Calculated properties

Crystal & Symmetry & Functional & Result \\
\hline
Sn1 Te2 & No. 227 & MACE-MPA-0 (machine-learned potential) & cell volume V 1630 Å³; number of atoms in the cell 48; volume per atom 33.95 Å³ \\
AsVO4 & I41/amd & r2SCAN meta-GGA & cell volume V (24 atoms) 285.9 Å³ \\